Simulation summary

[r2SCAN meta-GGA] ScBi3Ru2O9 in C2/m: shortest distance from Bi to its first shell of neighbours = 2.277 Å, longest distance from Bi to its first shell of neighbours = 3.090 Å